DFT results

At the DFT (r2SCAN) level, NbMnPd14 in P4/mmm shows a niobium 4d occupation number per atom of 3.8, a Nb 4d-band center vs. EF (occupied states) of -3.39 eV, a manganese 3d occupation number per atom of 5.4, a Mn 3d-band center vs. EF (occupied states) of -2.97 eV, a palladium 4d occupation number per atom of 9.3 and a Pd 4d-band center vs. EF (occupied states) of -2.69 eV. According to hybrid DFT (HSE06), a strontium antisite on the potassium site (Sr_K) in CoH6KSr in F-43m (remark: further charges may be stable) has a (0/+) level relative to the valence band maximum of 4.05 eV and a (0/+) level's depth below the conduction band minimum of 0.33 eV. At the r²SCAN with the coupling to phonons level, La2NiSi in Amm2 shows a Sommerfeld constant γ from r2SCAN of 23.38 mJ/(mol K²). According to r²SCAN with spin–orbit coupling, Ba2ZnSbN in P21/m (remark: The undoped crystal's own electrons and holes change the coefficient by 10 μV/K or more up to 10¹⁸ per cm³ at 600 K and up to 10¹⁹ at 900 K, and the second set's often at heavier doping and lower temperature too. Those values hang on the gap, and on giving electrons and holes the same relaxation time. r2SCAN usually makes a gap too narrow. HSE06 gives these bands a gap of 0.96 eV) has an intrinsic thermopower along the third most conductive direction at 300 K of -123 μV/K, an intrinsic thermopower along the third most conductive direction at 600 K of -182 μV/K and an intrinsic thermopower along the third most conductive direction at 900 K of -186 μV/K. At the Meep, on r²SCAN with the gap of HSE06 level, FOSb in P2_1/c (gap: HSE06, wavelength: 193, period: 100, width: 30, height: 150) shows a wire-grid extinction ratio (ER) at λ = 193 nm of 28.1 dB and a TM transmittance of the wire-grid polarizer at 193 nm of 31 %. At the HSE06 with spin–orbit coupling level, holes in Zn2InPN4 in Pmn21 shows a thermopower at 900 K for a doping level of 1e+18 cm⁻³ of 726 μV/K, a thermopower at 900 K for a doping level of 1e+19 cm⁻³ of 528 μV/K, a thermopower at 900 K for a doping level of 1e+20 cm⁻³ of 330 μV/K and a thermopower at 900 K for a doping level of 1e+21 cm⁻³ of 144 μV/K. According to r²SCAN+rVV10, BiNp2S6Tl3 in C2/m has an E_above_hull of 24 meV per atom, a cohesive energy Ec of 4.32 eV atom⁻¹, a mass density of 7.60 g/cm^3 and a ΔHf (incl. SOC) of -1.035 eV atom⁻¹. According to r²SCAN+rVV10 shifted to the HSE06 gap, BaCuErSeTe2 in Cmcm has a refractive index at 589 nm for light polarized along a of 3.13, a real part of the refractive index for E ∥ b at 589 nm of 3.21 and a refractive index nc at 589 nm of 3.06. At the DFT (PBEsol) level, AsSc2Se in P4/mmm shows a min. optical phonon freq. at Γ (imag. as negative) of 95.33 cm-1, a phonon-induced electrical resistivity parallel to the basal plane at 300 K of 20.35 μΩ-cm, a phonon contribution to the c-axis resistivity at 300 K of 17.71 μΩ-cm, an electron-phonon coupling strength λ of 0.306 and an average distance an electron travels between collisions at 300 K of 7.967 nm. At the r²SCAN shifted to the HSE06 gap level, KO2Pu in P6_3/mmc shows a RI at 589 nm (polarization ⊥ c) of 3.07 and a refractive index nc at 589 nm of 2.12. According to hybrid DFT (HSE06), SeSiTe in C2/m has a calculated band gap Eg of 1.51 eV. According to DFT (r2SCAN), LaPd3Ga9 in C2/m has a spectral width of the hyperbolic regime of 0.00 eV and an interband ε2 averaged over 800–2500 nm of 62.